formula & space group & system & method & remark & result & lab value \\
\hline
Na4AlGe & P4/nmm & - & DFT-r2SCAN & - & magnetic moment 0.00 μB/atom & - \\
RbBaBr$_{3}$ & Pnma & - & DFT-r2SCAN & - & density 4.02 g/cm³; cohesive energy 3.67 eV/atom & - \\
Mn$_{3}$Fe$_{2}$OsPt$_{4}$ & P4/mmm & - & DFT-PBE & - & largest atomic moment 3.65 μB; magnetisation 0.00 T; size of the spin polarisation at Fermi level 0.0 %; lead of parallel spins over the best other order -272 meV per magnetic atom & - \\
NaCl & - & - & GW (G₀W₀@PBE) & - & computed smallest direct gap 8.118 eV & band gap 8.5 eV (NaCl type) \\
Rb2NaVO4 & P21/m & - & DFT-r2SCAN & - & magnetic moment 0.00 μB/atom & - \\
In3P2As & I-4m2 & - & DFT-r2SCAN & - & volume 26.6 Å³/atom & - \\
Pa3Mn2 & P-1 & - & DFT-r2SCAN & - & volume 19.9 Å³/atom & - \\
BeSO$_{4}$ & I$\bar{4}$ & ε$_{biax}$ = -1.2% in the (001) plane & DFT-PBEsol & - & electron effective mass 0.61 m_e & - \\
Ag$_{2}$NiSnS$_{4}$ & I$\bar{4}$2m & - & DFT-r2SCAN & - & formation energy -0.30 eV/atom & - \\
Be$_{2}$AlB$_{2}$ & I4/mmm & - & r²SCAN, from the optical spectrum & - & plasma energy of the free electrons 8.26 eV & - \\
ordered Ge$_{0.5}$Si$_{0.5}$O$_{2}$ & C222$_{1}$ & - & HSE06@PBE & - & computed smallest direct gap 6.142 eV & - \\
InS & Pnma & - & r²SCAN+rVV10 & - & formation energy -0.69 eV/atom & InS (Pnnm): formation enthalpy -33.6 kcal/mol (298 K, combustion calorimetry) \\
Li2PdO2 & Immm & -2.25% uniaxial strain along [010], other dimensions held & DFT-PBEsol & - & mean distance to the nearest neighbour 1.918 Å; shortest distance from O to its first shell of neighbours 1.890 Å; longest distance from O to its first shell of neighbours 2.036 Å & - \\
RhBe$_{4}$Ge & F$\bar{4}$3m & - & DFT-r2SCAN & - & density 5.97 g/cm³; energy above competing phases 112 meV/atom; cohesive energy 4.33 eV/atom; states at Fermi level 0.17 per eV per atom & - \\
BiAlTeO$_{6}$ & P$\bar{3}$1c & temperature: 300, carriers: holes, doping: 19 & DFT-r2SCAN & - & mobility of holes at 300 K by AMSET along the second-best axis 20 cm²/(V s); share of polar phonons in the pure crystal's scattering of holes at 300 K 98 %; rate at which polar phonons scatter holes in the pure crystal at 300 K 106.4 per ps; mobility with 10¹⁹ holes per cm³ at 300 K by AMSET 43 cm²/(V s); conductivity with 10¹⁹ holes per cm³ at 300 K by AMSET 69 S/cm; holes' deformation potential 3.7 eV & - \\
KFePdF$_{6}$ & Pmna & transition: Néel & r²SCAN linear response & - & mean-field Néel temperature by linear response 861 K; Curie-Weiss temperature by linear response -536 K; magnon bandwidth by linear response 320 meV; magnon speed by linear response 38.9 km/s & - \\
TiOCl2 & Immm & - & r²SCAN+D4 with independent particles and HSE06's gap & - & spread of the onset of absorption between polarisations 0.09 eV & - \\
BAs, doped with 10^19.78 cm⁻³ Be, grown at 900 °C with anion share 0.5 and 10^−1 bar of hydrogen, annealed at 700 °C & - & - & HSE (25% exact exchange, 33% in cubic BN) defect energies in mass action & - & log10 of the holes per cm³ 19.78; log10 of the solubility per cm³ 19.02; supersaturation 0.365 eV & - \\
ordered Zr$_{0.25}$Ti$_{0.75}$N & P4/mmm & - & DFT-PBEsol & - & density 6.020 g/cm³; mean distance to the nearest neighbour 2.087 Å; lattice constant a 3.055 Å; lattice constant c 8.595 Å; mean distance from the Zr site to its 6 nearest neighbours 2.181 Å & - \\
nickeline (NiAs) & - & ε$_{biax}$ = -2% in the (0001) plane & DFT-PBEsol & - & lowest optical phonon at the zone centre (negative if imaginary) 141.0 cm⁻¹ & - \\
LiBC & P6$_{3}$/mmc & pressurized to 12 GPa & DFT-PBEsol & - & change in volume -7.909 % & - \\
Cd$_{7}$Te$_{6}$Br$_{2}$ & P$\bar{4}$m2 & - & r²SCAN+rVV10 & - & exfoliation energy 16.0 meV/Å² & - \\
Ba$_{2}$MgWS$_{6}$ & Fm$\bar{3}$m & - & DFT-PBEsol & without LO-TO splitting & highest zone-center phonon 451 cm-1 & - \\
MnB$_{3}$ & C2/m & double counting: fixed, kelvin: 600 & PBEsol+DMFT at 600 K with a fixed double counting, paramagnetic & - & paramagnet's gap by DMFT 0.0 eV; mass enhancement by DMFT 1.3; electronic heat capacity coefficient γ by DMFT, per formula unit 2.5 mJ/(mol K²); paramagnet's largest lasting local moment along one axis by DMFT 0.1 μB; largest instantaneous local moment along one axis by DMFT 1.83 μB & - \\
Cs$_{2}$Sn$_{2}$S$_{5}$ & I$\bar{4}$2m & - & DFT-HSE06 & - & computed band gap 2.80 eV & - \\
Sc3Ni2CuGa3 & P-62m & - & DFT-r2SCAN & - & density 6.23 g/cm³; cohesive energy 4.38 eV/atom; states at Fermi level 0.45 per eV per atom & - \\
NaBi(CO$_{3}$)$_{2}$ & C2/c & - & DFT-HSE06 & without LO-TO splitting & highest zone-center phonon 1538 cm-1 & - \\
RuSbAs & P2$_{1}$/c & temperature: 300 & Boltzmann equation in PET-OMat, on a structure that the potential relaxed and DFT didn't & - & mean lattice thermal conductivity at 300 K by the Boltzmann equation in a learned potential 13.64 W/(m K); lattice thermal conductivity in its best direction at 300 K by the Boltzmann equation in a learned potential 15.66 W/(m K); lattice thermal conductivity in its worst direction at 300 K by the Boltzmann equation in a learned potential 9.86 W/(m K); ratio of the best direction's lattice thermal conductivity to the worst's at 300 K by the Boltzmann equation in a learned potential 1.59; mean lattice thermal conductivity with one isotope of each element at 300 K by the Boltzmann equation in a learned potential 14.02 W/(m K); mean width of the phonons, as a share of their frequency, at 300 K by the Boltzmann equation in a learned potential 0.4 % & - \\
KMgVO4 & I-4 & - & DFT-r2SCAN & - & density 2.44 g/cm³; energy above competing phases 61 meV/atom; cohesive energy 5.30 eV/atom & - \\
Pb$_{2}$SnS$_{2}$Se & I4/mmm & ε$_{biax}$ = +0.75% in the (001) plane & PET-OMat-S (machine-learned potential) & - & energy relative to the unstrained cell 1.196 meV/atom; mean in-plane stress, positive in tension 0.918 GPa & - \\
Cs$_{3}$CuS$_{2}$ & R$\bar{3}$c & - & DFT-HSE06 & - & computed least direct gap 3.04 eV & - \\
Na$_{2}$PdS$_{2}$ & Cmc2$_{1}$ & - & r²SCANh & - & computed band gap 1.88 eV & - \\